DFT results

At the r2SCAN with HSE06 band edges level, a N_O center in orthoenstatite magnesium metasilicate (multiplicity 8, Wyckoff letter c, fractional position 0.17, 0.2, 0.72) (remark: further charges may be stable) shows a spectral width of the emission at T = 300 K (e⁻ capture, initial q = 0) of 0.86 eV.
According to r2SCAN with HSE06 band edges, a Si_i center in chalcopyrite magnesium silicon arsenide (remark: further charges may be stable) has a spectral width of the emission at T = 300 K (e⁻ capture, initial q = +2) of 0.41 eV.
According to r2SCAN+rVV10 with HSE06 band edges, Al on Y's site in Ba2YAlSe5 (P-1) has a spectral width of the emission at T = 300 K (e⁻ capture, initial q = +1) of 0.50 eV.
At the r2SCAN with HSE06 band edges level, Ga vacancy in CaGa2O4 (Pna21) (site 4a at 0.15 0.24 0.35) (remark: further charges may be stable) shows an emission FWHM at 300 K for hole capture in charge state -3 of 0.52 eV.
According to r2SCAN with HSE06 band edges, a Nd_Ti center in triclinic Ti2O(PO4)2 (P-1, No. 2) (crystallographic site 2i, (x, y, z) = (0.28, 0.77, 0.15)) (remark: further charges may be stable) has a spectral width of the emission at T = 300 K (e⁻ capture, initial q = 0) of 0.83 eV.
According to r2SCAN with HSE06 band edges, a Li_Sr center in triclinic strontium germanate (P-1, No. 2) (crystallographic site 2i, (x, y, z) = (0.42, 0.84, 0.99)) (remark: further charges may be stable) has a spectral width of the emission at T = 300 K (e⁻ capture, initial q = 0) of 0.69 eV.
At the r2SCAN with HSE06 band edges level, a Mg_Sc center in cubic YSc3O6 (Ia-3, No. 206) shows a spectral width of the emission at T = 300 K (e⁻ capture, initial q = 0) of 0.66 eV.
According to r2SCAN with HSE06 band edges, a S_F center in monoclinic Ba3NF3 (P2_1/m, No. 11) (on the 2e position, fractional coordinates 0.65, 0.25, 0.61) (remark: further charges may be stable) has a spectral width of the emission at T = 300 K (e⁻ capture, initial q = 0) of 0.46 eV.
At the r2SCAN with HSE06 band edges level, an Al_Ti center in tetragonal PZT 50/50 (P4mm, No. 99) (remark: further charges may be stable) shows a spectral width of the emission at T = 300 K (e⁻ capture, initial q = 0) of 0.62 eV.
At the r2SCAN with HSE06 band edges level, a V_Ba center in monoclinic Ba2Hf3O8 (C2/m, No. 12) shows a spectral width of the emission at T = 300 K (e⁻ capture, initial q = -1) of 0.74 eV.
According to r2SCAN with HSE06 band edges, a V_O center in triclinic HfZr3O8 (P1, No. 1) (position 1a, x/a = 0.34, y/b = 0.36, z/c = 0.4) (remark: further charges may be stable) has an emission FWHM at 300 K for hole capture in charge state +1 of 0.60 eV.
According to r2SCAN with HSE06 band edges, a Sb_i center in α-silver antimony sulfide (C2/c, No. 15) (remark: further charges may be stable) has an emission FWHM at 300 K for hole capture in charge state 0 of 0.36 eV.